Conduction-band electrons in ZnBeTe2 [P-4m2, No. 115] was studied in r2SCAN + SOC, where its 900 K Seebeck coefficient when doped to 1e+18 carriers per cubic centimeter equals -549 uV/K, its 900 K Seebeck coefficient when doped to 1e+19 carriers per cubic centimeter equals -357 uV/K, its 900 K Seebeck coefficient when doped to 1e+20 carriers per cubic centimeter equals -206 uV/K and its 900 K Seebeck coefficient when doped to 1e+21 carriers per cubic centimeter equals -125 uV/K.
Hole carriers in cubic perovskite caesium tin chloride was studied in HSE06 + SOC, where its 900 K Seebeck coefficient when doped to 1e+18 carriers per cubic centimeter equals 346 uV/K and its 900 K Seebeck coefficient when doped to 1e+19 carriers per cubic centimeter equals 169 uV/K.